First-principles data

Hf2ZrNi2Pd2As4 (Fmm2, no. 42) was studied in GGA-PBEsol, where its volume of the unit cell equals 806.6 Å³ and its number of formula units Z equals 4.
BaIrNiCu (R3m, no. 160) was studied in r²SCAN, where its volume of the unit cell (hexagonal axes, 12 atoms) equals 251.7 Å³.
Within vdW-DF3-opt2, LiZnN (F-43m, no. 216) is found to have a volume of the unit cell of 116.3 Å³ and a number of formula units Z of 4.
Ba3Y2UO9 (P-3m1, no. 164) was studied in r²SCAN, where its volume of the unit cell equals 249.7 Å³ and its number of atoms in the cell equals 15.
Within r2SCAN+rVV10, AlSiSe (R-3m, no. 166) is found to have a volume of the unit cell (hexagonal axes) of 421.4 Å³ and a number of atoms in the cell of 18.
PbZrO3 (Amm2) was studied in r²SCAN, where its volume of the unit cell equals 146.9 Å³ and its number of atoms in the cell equals 10.
Pt8GeSi7 (Pm) was studied in GGA-PBEsol, where its volume of the unit cell equals 241.0 Å³, its number of atoms in the cell equals 16 and its volume per atom equals 15.06 Å³.
Within r²SCAN, Cu3MoS4 (P-43m, no. 215) is found to have a volume of the unit cell of 162.0 Å³ and a number of atoms in the cell of 8.
Within r2SCAN+SOC, Al (R-3m) is found to have a volume of the unit cell (hexagonal axes, 36 atoms) of 843.0 Å³.
Within r²SCAN, Hf4Ni3Al16 (P4/mmm, no. 123) is found to have a volume of the unit cell (Z = 1) of 368.0 Å³ and a volume per atom of 16.00 Å³.
BaPbSn2 (R-3m, no. 166) was studied in r²SCAN, where its volume of the unit cell (hexagonal axes, 36 atoms) equals 1180 Å³ and its volume per atom equals 32.77 Å³.
Th2Co14Ni3 (R-3m, no. 166) was studied in r²SCAN, where its volume of the unit cell (hexagonal axes, Z = 3) equals 730.2 Å³.